Within Boltzmann equation in PET-MAD, on a structure that the potential relaxed and DFT didn't, ZrIrP (space group F-43m) (temperature: 300) is found to have a share of the lattice thermal conductivity that is tunnelling between modes at 300 K by the Boltzmann equation in a learned potential of 1.24 %, a share of the heat-carrying phonons' scattering that is by four-phonon collisions at 300 K by the Boltzmann equation in a learned potential of 5.1 %, a free path beyond which half of the heat is carried at 300 K by the Boltzmann equation in a learned potential of 56.5 nm, a lattice thermal conductivity along a at 300 K by the Boltzmann equation in a learned potential of 6.80 W/(m K), a lattice thermal conductivity along b at 300 K by the Boltzmann equation in a learned potential of 6.80 W/(m K) and a lattice thermal conductivity along c at 300 K by the Boltzmann equation in a learned potential of 6.80 W/(m K).
Within Boltzmann equation in PET-MAD, on a structure that the potential relaxed and DFT didn't, KZr2Ni2Bi2Sb (space group P3m1) (temperature: 300) is found to have a share of the lattice thermal conductivity that is tunnelling between modes at 300 K by the Boltzmann equation in a learned potential of 2.00 %, a share of the heat-carrying phonons' scattering that is by four-phonon collisions at 300 K by the Boltzmann equation in a learned potential of 6.0 %, a free path beyond which half of the heat is carried at 300 K by the Boltzmann equation in a learned potential of 25.7 nm, a lattice thermal conductivity along a at 300 K by the Boltzmann equation in a learned potential of 3.66 W/(m K), a lattice thermal conductivity along b at 300 K by the Boltzmann equation in a learned potential of 3.66 W/(m K) and a lattice thermal conductivity along c at 300 K by the Boltzmann equation in a learned potential of 0.74 W/(m K).